Calculated properties

## YPd2ZnGa2 intermetallic (P-3m1, no. 164)
DFT-r2SCAN results
shear modulus: 26.9 GPa
Young's modulus: 74.3 GPa
Poisson ratio: 0.38
density: 7.97 g/cm³
hydrostatic bulk modulus: 102 GPa
universal anisotropy index: 11

## Cu2CdGeTe2Se2 (C2, no. 5)
r2SCAN+rVV10 results
shear modulus: 23 GPa
Young's modulus: 62 GPa

## YNiSn (Pnma)
DFT-r2SCAN results
shear modulus: 47.8 GPa
Young's modulus: 123 GPa
Poisson ratio: 0.29
density: 7.28 g/cm³
hydrostatic bulk modulus: 96.5 GPa
universal anisotropy index: 0.39

## CuZn4Al intermetallic (Fmmm, no. 69)
DFT-r2SCAN results
shear modulus: 25.4 GPa
Young's modulus: 69.7 GPa
Poisson ratio: 0.37
density: 6.50 g/cm³
hydrostatic bulk modulus: 89.8 GPa
universal anisotropy index: 4.4

## holmium cadmium germanide Ho2CdGe2 (P4/mbm, no. 127)
DFT-r2SCAN results
shear modulus: 54.3 GPa
Young's modulus: 134 GPa
Poisson ratio: 0.23
density: 8.94 g/cm³
hydrostatic bulk modulus: 83.6 GPa
universal anisotropy index: 0.67

## Pd2Pt3Zn4 intermetallic (P-3m1, no. 164)
DFT-r2SCAN results
shear modulus: 50.5 GPa
Young's modulus: 139 GPa
Poisson ratio: 0.37
density: 13.7 g/cm³
hydrostatic bulk modulus: 183 GPa
universal anisotropy index: 3.0

## Y2MgZn4Ga3 intermetallic (P-4m2, no. 115)
DFT-r2SCAN results
shear modulus: 49.5 GPa
Young's modulus: 123 GPa
Poisson ratio: 0.24
density: 6.04 g/cm³
hydrostatic bulk modulus: 79.7 GPa
universal anisotropy index: 0.11

## ScWSi (Pnma)
DFT-r2SCAN results
shear modulus: 101 GPa
Young's modulus: 252 GPa

## HfMnPt6 intermetallic (P4/mmm, no. 123)
DFT-r2SCAN results
shear modulus: 97 GPa
Young's modulus: 256 GPa

## Y6AsTe3Se2 (C2/m)
r2SCAN+rVV10 results
shear modulus: 40.3 GPa
Young's modulus: 102 GPa
Poisson ratio: 0.27
density: 6.01 g/cm³
hydrostatic bulk modulus: 74.0 GPa
universal anisotropy index: 1.7

## gold aluminum telluride Au2AlTe3 (Cc, no. 9)
r2SCAN+rVV10 results
shear modulus: 13.2 GPa
Young's modulus: 37.0 GPa
Poisson ratio: 0.40
density: 7.52 g/cm³
hydrostatic bulk modulus: 60.0 GPa
universal anisotropy index: 1.5

## modified-fluorite RuO2
DFT-r2SCAN results
shear modulus: 160 GPa
Young's modulus: 399 GPa

## PdGaRhO6 (P42nm)
DFT-r2SCAN results
shear modulus: 92.9 GPa
Young's modulus: 246 GPa
Poisson ratio: 0.32
density: 6.69 g/cm³
hydrostatic bulk modulus: 226 GPa
universal anisotropy index: 3.4

## Ti3VIn2 intermetallic (P-3m1, no. 164)
DFT-r2SCAN results
shear modulus: 44.9 GPa
Young's modulus: 117 GPa
Poisson ratio: 0.30
density: 6.53 g/cm³
hydrostatic bulk modulus: 96.6 GPa
universal anisotropy index: 1.4

## LaCu3 intermetallic (Pnma, no. 62)
DFT-r2SCAN results
shear modulus: 22.4 GPa
Young's modulus: 61.7 GPa
Poisson ratio: 0.38
density: 7.80 g/cm³
hydrostatic bulk modulus: 85.6 GPa
universal anisotropy index: 0.43

## MgNi3Si2 (P63/mmc)
DFT-r2SCAN results
shear modulus: 73 GPa
Young's modulus: 186 GPa

## hafnium zirconium nitride HfZr2N4 (Pnma, no. 62)
DFT-r2SCAN results
shear modulus: 131 GPa
Young's modulus: 332 GPa

## La2Mo2Si2C (C2/m)
DFT-r2SCAN results
shear modulus: 61.1 GPa
Young's modulus: 155 GPa
Poisson ratio: 0.27
density: 6.53 g/cm³
hydrostatic bulk modulus: 111 GPa
universal anisotropy index: 0.63

## Sc2MgPt3 intermetallic (P4/mmm, no. 123)
DFT-r2SCAN results
shear modulus: 39.1 GPa
Young's modulus: 107 GPa
Poisson ratio: 0.37
density: 11.4 g/cm³
hydrostatic bulk modulus: 140 GPa
universal anisotropy index: 1.8

## cuspidine (Ca4Si2O7F2)
DFT-r2SCAN results
shear modulus: 51.7 GPa
Young's modulus: 131 GPa
Poisson ratio: 0.27
density: 3.00 g/cm³
hydrostatic bulk modulus: 93.6 GPa
universal anisotropy index: 0.04
experiment: density = 2.978 g/cm³ (cuspidine, calculated from X-ray cell)

## scandium telluride Sc5Te8 (C2/m, no. 12)
r2SCAN+rVV10 results
shear modulus: 20 GPa
Young's modulus: 50 GPa

## AgC4PN4F2 (Pbcm)
DFT-r2SCAN results
shear modulus: 2.8 GPa
Young's modulus: 7.6 GPa
Poisson ratio: 0.38
density: 2.16 g/cm³
hydrostatic bulk modulus: 7.9 GPa
universal anisotropy index: 6.8

## Ta2NbW (P4/mmm)
DFT-r2SCAN results
shear modulus: 60.0 GPa
Young's modulus: 165 GPa
Poisson ratio: 0.38
density: 15.3 g/cm³
hydrostatic bulk modulus: 222 GPa
universal anisotropy index: 0.14

## Ta3Au4 intermetallic (I4/mmm, no. 139)
DFT-r2SCAN results
shear modulus: 62 GPa
Young's modulus: 167 GPa